Calculated properties

Formula	Symmetry	Case	Theory	Remark	Result
Co1 O5 Ru1 Sr1	P2$_{1}$/c, No. 14	-	r2SCAN	-	largest atomic moment 1.64 μB; magnetisation 0.00 T; lead of parallel spins over the best other order -15 meV per magnetic atom
As1 Na1 Te2 Zr2	R$\bar{3}$m, No. 166	-	r2SCAN+rVV10	-	interband ε2 (3 eV) 7.6; interband ε2 (5 eV) 7.7
Sb4 Se1 Te5	C2/m, No. 12	-	r2SCAN	-	density of states within about 0.2 eV of the Fermi level 0.193 states/eV per atom
LaH$_{2}$(111) [Fm$\bar{3}$m]/CaF$_{2}$(111) [Fm$\bar{3}$m] stack	-	-	r2SCAN+rVV10 with HSE06 band edges	this method failed a lab check: a barrier's change between two metals on one substrate	electron barrier 2.26 eV; hole barrier 7.23 eV
Cl6 Gd3 N1	P$\bar{1}$, No. 2	-	r2SCAN	-	electrons per atom (filled shells, Cl 3p) 5.4; band centre from the valence band top (filled shells, Cl 3p) -2.43 eV
NaH$_{2}$AsO$_{4}$·H$_{2}$O	P2$_{1}$2$_{1}$2$_{1}$, No. 19	-	r2SCAN	-	hole mass (along a) 11 m_e; hole mass (along b) 33 m_e; hole mass (along c) 49 m_e
O5 Pd1 S2	C2/c, No. 15	-1.2% (010) biaxial strain	HSE06	-	calculated band gap 2.3 eV
SrMnRhP2	I-4m2	-	PET-OMat-S (machine-learned potential)	-	lowest optical phonon at the zone centre (negative if imaginary) 98.42 cm⁻¹
Al2 Ca2 Cd1 Ga2 Zn3	C2, No. 5	-	PET-OMat-S (machine-learned potential)	-	energy of formation -0.3 eV/atom
H4 Na2 Pd1	I4/mmm, No. 139	-	HSE06	-	calculated band gap 3.5 eV
wurtzite ZnO	-	pair made of Zn-site Ag and O-site S	r2SCAN	-	binding energy (positive if they attract) (Ag_Zn(0) + S_O(0) → Ag_Zn–S_O(0)) 0.51 eV; binding energy (positive if they attract) (Ag_Zn(-1) + S_O(0) → Ag_Zn–S_O(-1)) 0.19 eV
Ba2 Mn1 P2	Ibam, No. 72	-	r2SCAN+rVV10	-	mean Bader basin volume (Ba) 28.9 Å³; mean Bader basin volume (Mn) 13.1 Å³; mean Bader basin volume (P) 35.3 Å³
Ni2 O6 Pb1 Sn1	R3, No. 146	-	MACE-MPA-0 (machine-learned potential)	-	volume 12 Å³/atom
P1 Zn1 Zr2	Amm2, No. 38	-	r2SCAN	-	volume 18 Å³/atom
Ca1 Zn5	Cmcm, No. 63	-	r2SCAN	-	electrons per atom (filled shells, Zn 3d) 10; band centre from the Fermi level (filled shells, Zn 3d) -7.63 eV
Ga1 Ni12 Sb3	P4/mmm, No. 123	-	r2SCAN	-	calculated band gap with spin-orbit coupling 0.00 eV